Calculated properties

We ran DFT (r2SCAN) on Au2GaSn8 [C2/m] and found that its mean Bader basin volume (Au) is 25.9 Å³, its mean Bader basin volume (Ga) is 20.3 Å³ and its mean Bader basin volume (Sn) is 26.9 Å³.
When monoclinic CaMnInBr5 [C2/c] is calculated with r2SCAN+U+rVV10, the mean Bader basin volume (Ca) is 13.8 Å³, the mean Bader basin volume (Mn) is 15.2 Å³, the mean Bader basin volume (In) is 33.1 Å³ and the mean Bader basin volume (Br) is 41.2 Å³.
We ran DFT (r2SCAN) on L10 CrPt [P4/mmm] and found that its mean Bader basin volume (Cr) is 10.1 Å³ and its mean Bader basin volume (Pt) is 18.5 Å³.
We ran DFT (r2SCAN) on La2NiGa [P21/m] and found that its mean Bader basin volume (La) is 26.2 Å³, its mean Bader basin volume (Ni) is 21.9 Å³ and its mean Bader basin volume (Ga) is 25.6 Å³.